Computed values

HSE gives a randomly mixed alloy of Ta1.75V0.25O5 [#15] a calculated SOC-corrected band gap of 3.54 eV.
r²SCAN gives NiFe4Zr [#216] an optical absorption per unit volume of a small spherical particle in water between 400 and 700 nm of 15 μm²/μm³ and an optical absorption per unit volume of a small spherical particle in water between 700 and 1350 nm of 3.3 μm²/μm³.
r²SCAN gives AlSc6Si2 [#71] an average net Bader charge per Sc atom of 1.12 e, an average net Bader charge per Al atom of -2.37 e and an average net Bader charge per Si atom of -2.16 e.
HSE gives O 1s core electrons in monoclinic barium bismuthate [#12] a core-electron binding energy (CEBE) measured from the VB top of 527.51 eV.
HSE predicts that TiAuZnAl [Pmmm] has a bulk modulus B_0 of 130 GPa.
r²SCAN predicts that MgCu2SiTeSe3 [#8] has a centroid of the Cu-projected phonon DOS of 116 cm^-1, a centroid of the Mg-projected phonon DOS of 228 cm^-1, a centroid of the Si-projected phonon DOS of 340 cm^-1, a centroid of the Te-projected phonon DOS of 118 cm^-1 and a centroid of the Se-projected phonon DOS of 153 cm^-1.
r²SCAN predicts that Sr2CmO4 [Pbam] has a nearest-neighbour distance d(Cm–O) of 2.11 Å and a d_NN(Sr–O) of 2.46 Å.
r²SCAN gives HfMg6O8 [#225] a Mg-site V_zz of 0.107 ×10²¹ V/m², a η of the EFG at Mg of 0.05, a magnitude of C_Q(Mg) of 0.513 MHz, a highest NQR transition frequency for Mg of 0.154 MHz and a Hf-site V_zz of 0.00 ×10²¹ V/m².